| Crystal | Space group | System | Functional | Result |
|---|---|---|---|---|
| NiAs₂/c-BN(110) | - | - | r2SCAN | energy per unit interface area 3.85 J/m^2 |
| monoclinic Pt₃As₂ | C2/c | - | r2SCAN | DOS at the Fermi level 0.32 per eV per atom |
| CuAsS | Pmn21 | on the lattice of NiAsS | r2SCAN | e-ph coupling constant 0.518; electronic MFP λe (T = 300 K) 5.735 nm |
| monoclinic Rb₂CsAsF₆ | P2₁/c | - | r2SCAN | average volume per atom 20.9 Å^3/atom |
| monoclinic LaCs₃Sb₂Te₆ | C2/m | - | r²SCAN+rVV10 | E_f -0.99 eV atom⁻¹ |
| tetragonal AlZn₇Ca₂ | P-4m2 | - | r2SCAN | Vzz(Ca) 1.01 ×10²¹ V/m²; (Vxx − Vyy)/Vzz at the Ca site 0.01; magnitude of e²qQ/h at the Ca site 0.993 MHz; highest pure quadrupole resonance frequency of calcium 0.213 MHz; Vzz(Al) -0.98 ×10²¹ V/m²; (Vxx − Vyy)/Vzz at the Al site 0.00 |
| tetragonal CuGeOS | P4/nmm | - | rev-vdW-DF2 | E_f -0.59 eV atom⁻¹ |
| LiGaO2 | I41/amd | - | HSE06 | E_f -2.03 eV atom⁻¹ |
| rhombohedral Cr₂Nb₂C₃ (0001) surface | R-3m | - | r2SCAN | work function 4.10 eV |
| Y6Ir2Sn | Immm | - | r2SCAN | ρλ product along the least favorable axis 67.0 ×10⁻¹⁶ Ω m² |
| C3H12BN | P21/c | - | r²SCAN+rVV10 | ⟨V_Bader⟩(C) 8.8 Å^3; ⟨V_Bader⟩(H) 7.6 Å^3; ⟨V_Bader⟩(B) 3.2 Å^3; ⟨V_Bader⟩(N) 11.6 Å^3 |
| tetragonal Al₄Pt₃RuY₂ | P-4m2 | - | r2SCAN | minimum Pt–Al interatomic distance 2.44 Å; minimum Ru–Al interatomic distance 2.46 Å; minimum Y–Ru interatomic distance 3.18 Å |
| Ru | R-3m | - | SOGGA | mean density of states in a window of roughly ±0.4 eV centred on EF 0.883 states/eV per atom |
| rhombohedral In₂Au₉La | R-3m | - | r2SCAN | average volume per atom 20.6 Å^3/atom |
| monoclinic Mo₂NbHf | Pm | - | PET-OMat-S (machine-learned potential) | G_Hill 49.49 GPa; VRH Young's modulus 135.8 GPa; Hill-averaged Poisson ratio 0.372; vL (polycrystal) 4.716 km s⁻¹; S-wave velocity of the polycrystalline material 2.131 km s⁻¹; Debye characteristic temperature from elastic data 274.8 K |
| monoclinic C₆H₈N₂O | P2₁/c | - | r²SCAN+rVV10 | Vzz(O) -12.6 ×10²¹ V/m²; (Vxx − Vyy)/Vzz at the O site 0.75; magnitude of e²qQ/h at the O site 7.78 MHz; highest pure quadrupole resonance frequency of oxygen 2.15 MHz |
| tetragonal HfO₂(100) on AlAsO₄(01-12) | - | - | r²SCAN+rVV10 | shortest nearest-neighbour distance across the interface 1.69 Å |
| tetragonal AlRu₃Ti₂ | P4/mmm | - | HISS | lowest optical phonon frequency at Γ (imaginary shown as negative) 126.8 cm⁻¹ |
| rhombohedral Cu₆Pt₁₂Ni | R-3 | - | r2SCAN | calculated energy gap including spin-orbit interaction 0.00 eV |
| monoclinic RhAsS₄ | C2/m | - | r²SCAN+rVV10 | average volume per atom 19.2 Å^3/atom |
| chromium germanium carbide MAX phase | - | - | BEEF-vdW | elastic tensor component C33 311 GPa; elastic tensor component C44 102 GPa; elastic tensor component C66 74.9 GPa |
| Ba6AlSb2 | P-62m | - | r²SCAN+rVV10 | plasma frequency 1.32 eV; rms Fermi velocity ⟨v_F²⟩^(1/2) 2.17 ×10⁵ m/s; ρ0λ product 69.3 ×10⁻¹⁶ Ω m²; transport spin polarization 49 % |
| trigonal NiCrSb₂ | P-3m1 | - | r2SCAN | N_3d(EF) of Cr in states/(eV·Cr atom) 0.47; N_3d(EF) of Ni in states/(eV·Ni atom) 0.50; N_5s(EF) of Sb in states/(eV·Sb atom) 0.075; N_5p(EF) of Sb in states/(eV·Sb atom) 0.28 |
| tetragonal InTaRu₂ | P4/mmm | - | r2SCAN | magnetization M 0.00 Bohr magnetons per atom |
| GaCr3VSe8 | R3m | - | r2SCAN | centroid of the occupied V 3d PDOS (EF = 0) -2.12 eV; number of electrons in occupied 4p states per Se atom 4.5; centroid of the occupied Se 4p PDOS (EF = 0) -3.22 eV |
| orthorhombic Al₄Pd₂MgSc | Amm2 | - | r2SCAN | interband ε2 at 0.5 eV 77; interband ε2 at 0.75 eV 60; interband ε2 at 1 eV 33; interband ε2 at 1.25 eV 24; interband ε2 at 1.5 eV 20; interband ε2 at 2 eV 19 |
| GdₓHo₁₋ₓTaO₄ (x = 0.25) | P2/c | randomly substituted solid solution | r2SCAN | mean absolute spin magnetic moment in Gd atomic spheres with the Ho 4f moments omitted 6.87 Bohr magnetons |
| orthorhombic ZrLiSbS₄ | Imma | - | r²SCAN + SOC | VB spin splitting 0.00 meV; valence-band spin-splitting constant 0.00 eV Å; magnitude of the conduction-band spin splitting 0.00 meV; linear spin-splitting coefficient of the conduction band 0.00 eV Å |
| monoclinic OsK₂Rb₃O₆ | C2/m | - | HSE06 | calculated direct band gap 1.40 eV |
| rhombohedral Rh₃K₂RbF₁₂ | R-3m | - | r2SCAN | effective mass of electrons 6.30 m0 |
| trigonal Nb₂Tl₄O₇ | P-3m1 | - | r²SCAN+rVV10 | average volume per atom 19.7 Å^3/atom |
| Cu2SiO3 | Cmc21 | electrons | HSE06 + SOC | absolute Seebeck coefficient S(T = 900 K) at doping level N = 1e+18 cm⁻³ -599 uV/K; absolute Seebeck coefficient S(T = 900 K) at doping level N = 1e+19 cm⁻³ -401 uV/K; absolute Seebeck coefficient S(T = 900 K) at doping level N = 1e+20 cm⁻³ -211 uV/K; absolute Seebeck coefficient S(T = 900 K) at doping level N = 1e+21 cm⁻³ -71 uV/K |